DFT results

Calculations on CsSrInBr6 (cesium strontium indium bromide) in P312 with vdW-DF3-opt2 yield a unit cell volume (Z = 1) of 365.9 Å³.